Computed values

Formula & Space group & Method & Result \\
\hline
Hf$_2$ScAgO$_6$ & No. 10 & r2SCAN & unit cell volume 355.0 Å³; number of atoms in the cell 20; volume per atom 17.75 Å³ \\
Cu$_2$ZnY$_3$ & No. 123 & PET-MAD-S 1.6 (machine-learned potential) & cell volume (Z = 1) 128.4 Å³ \\
tetragonal zirconia & - & SevenNet-l3i5 (machine-learned potential) & volume of the conventional unit cell (Z = 2) 70.47 Å³ \\
Li$_6$Rb$_5$B$_{11}$O$_{22}$ & No. 5 & RPBE & unit-cell volume (88 atoms) 1192 Å³ \\
β-ZrSi & Cmcm & PET-OMat-S (machine-learned potential) & unit cell volume 141.7 Å³; number of atoms in the cell 8 \\
Co4HfZrSi4 & P4/mmm & PET-OMat-S (machine-learned potential) & cell volume V 134.6 Å³; number of atoms in the cell 10 \\
L10 ZnPt & - & PBEsol & volume of the unit cell 27.93 Å³; number of formula units Z 1; volume per atom 13.97 Å³ \\
KCNSe & No. 57 & PBEsol & unit cell volume (16 atoms) 353.4 Å³ \\
ZrSc$_4$Mg & No. 123 & MACE-MPA-0 (machine-learned potential) & unit-cell volume (6 atoms) 144.2 Å³ \\
Pb2SSe & I-42d & r2SCAN+rVV10 & conventional cell volume (16 atoms) 597.1 Å³ \\
AuRb$_2$CsO & No. 123 & r2SCAN+rVV10 & volume of the unit cell 170.0 Å³; number of formula units Z 1; volume per atom 34.00 Å³ \\
Zn$_4$TeS$_3$ & No. 6 & r2SCAN+rVV10 & unit cell volume (8 atoms) 176.3 Å³ \\
tetragonal EuRh$_{2}$As$_{2}$ & I4/mmm & PBE & conventional cell volume 191.5 Å³; number of formula units Z 2; volume per atom 19.15 Å³ \\
Ga$_8$ZnAg$_2$Gd$_3$ & No. 71 & PBE+U & unit cell volume 544.0 Å³; number of atoms in the cell 28 \\
CuNb$_2$C MAX phase & - & r2SCAN & unit cell volume 111.7 Å³; number of formula units Z 2 \\
InGa4AlN3As3 & P3 & r2SCAN & unit cell volume (12 atoms) 206.1 Å³ \\
Zn$_3$PdCa$_2$ & No. 166 & MACE-MPA-0 (machine-learned potential) & unit cell volume (hexagonal axes, Z = 3) 354.3 Å³ \\
SnCuIn$_3$ & No. 8 & LDA & volume of the unit cell (10 atoms) 221.3 Å³ \\
Ga$_2$Zn$_2$Y & No. 69 & MACE-MPA-0 (machine-learned potential) & conventional cell volume (Z = 4) 369.6 Å³ \\
CaCs$_2$Cl$_2$I$_2$ & No. 139 & MACE-MPA-0 (machine-learned potential) & unit cell volume 590.4 Å³; number of atoms in the cell 14 \\
SnZnAsP & No. 24 & r2SCAN & cell volume V 382.2 Å³; number of formula units Z 4; volume per atom 23.89 Å³ \\
TiFe$_2$Ba$_3$O$_9$ & No. 156 & r2SCAN & cell volume (15 atoms) 187.7 Å³ \\
LuScAs2 & P63mc & r2SCAN & unit-cell volume 176.2 Å³; number of atoms in the cell 8; volume per atom 22.03 Å³ \\
Ga$_2$AlIn$_3$P$_3$Sb$_3$ & No. 159 & HSE06 & volume of the unit cell (24 atoms) 653.1 Å³ \\
GaAl$_3$Mg$_2$O$_8$ & No. 166 & r2SCAN0 & cell volume V (hexagonal axes) 397.9 Å³; number of formula units Z 3; volume per atom 9.474 Å³ \\
TaAg$_3$S$_4$ & No. 215 & r2SCAN+rVV10 & unit cell volume (8 atoms) 217.6 Å³ \\
Mg$_4$CdSeTe$_4$ & No. 44 & LDA & unit-cell volume 630.2 Å³; number of formula units Z 2 \\
Hg$_2$Au$_2$Ba$_3$As$_4$ & No. 164 & revPBE0 & unit cell volume (Z = 1) 309.4 Å³ \\
IrMo$_2$ & No. 187 & optB88-vdW & cell volume 92.53 Å³; number of formula units Z 2; volume per atom 15.42 Å³ \\
Ir$_2$Ni$_4$Co$_3$ & No. 12 & r2SCAN & volume of the unit cell (Z = 2) 209.5 Å³ \\
Ga$_2$NSb & No. 26 & HSEsol+SOC & volume of the conventional unit cell (8 atoms) 145.3 Å³; volume per atom 18.16 Å³ \\
K2Sn6Si2B19N19(PF6)F21 & P3 & HSE06 & cell volume (76 atoms) 1385 Å³ \\